PBEsol+DMFT at 600 K with U = 5.9 eV and a fixed double counting gives Ni4AlGe3 (space group R3, rhombohedral) (u: 5.9, double counting: fixed, bands: pbesol, kelvin: 600) a DMFT magnetic-ion character of the band-edge states (lesser of the two edge values, 0 if there is no gap or a broad band defines it) of 0.00 %.
r2SCAN+rVV10 gives KTlPaBr6 (space group P-31c, trigonal) a splitting between the top valence band and the next same-spin band of 0.00 eV and an E_VBM − E_VBM(opposite spin) of 1.74 eV.
r2SCAN+rVV10 predicts that amorphous B57Si23Al20 oxide (remark: a learned potential made the glass) has a mass per unit volume of 2.143 g cm⁻³, an E-modulus of 45.129 GPa, a mean cation coordination number of 3.504, a mean bond length of 1.530 Å and a formation energy of -2.737 eV per atom.
HSE06 gives a defect pair of the fluorine interstitial and a carbon atom occupying a nitrogen lattice site (F_i–C_N) in GaN (remark: C_N–F_i can rearrange into a lower defect) a total magnetic moment in charge state 0 of 0 Bohr magnetons and a total magnetic moment in charge state -2 of 0 Bohr magnetons.